DFT results

sodium zinc germanide (NaZnGe) in P4/nmm, using the NaAlGe cell parameters; PBEsol; density of states within about 0.2 eV of the Fermi energy 0.390 states/eV per atom; ħω_p (directional average) 4.692 eV; bare in-plane plasma frequency ω$_{p}$,ab 5.376 eV; free-carrier plasma energy in the c direction 2.871 eV; (ρλ)_avg over directions 16.25 10⁻¹⁶ Ω m²; resistivity–mean free path product in the basal plane 13.00 10⁻¹⁶ Ω m²
YCu intermetallic in Pm$\bar{3}$m, using the YAg cell parameters; r2SCAN; density of states within about 0.2 eV of the Fermi energy 0.619 states/eV per atom; ⟨v$_{F}$⟩ 5.764 10⁵ m/s
hafnium titanium silicide (HfTiSi$_{4}$) in F222, (110) face, film 4.2 angstroms in thickness; PBE; density of states within about 0.2 eV of the Fermi energy 0.462 states/eV per atom
PtCuAl$_{2}$ intermetallic in P3m1; PBE; density of states within about 0.2 eV of the Fermi energy 0.349 states/eV per atom